{"formula": "NbO(AsO4)", "sg": "P4/nmm", "xc": "r2SCAN", "shear modulus of elasticity [GPa]": 53, "E-modulus [GPa]": 136}
{"formula": "Sm2Te4O11", "sg": "C2/c", "xc": "r2SCAN", "shear modulus of elasticity [GPa]": 38.7, "E-modulus [GPa]": 95.0, "ν": 0.23, "mass density [g/cc]": 6.39, "incompressibility K [GPa]": 52.5, "universal elastic anisotropy index": 1.1}
{"formula": "FeCoGa2", "sg": "P4/mmm, tetragonal", "xc": "r2SCAN", "shear modulus of elasticity [GPa]": 77, "E-modulus [GPa]": 196}
{"formula": "AgBiF4", "sg": "I41/amd", "xc": "r2SCAN+rVV10", "shear modulus of elasticity [GPa]": 23, "E-modulus [GPa]": 64}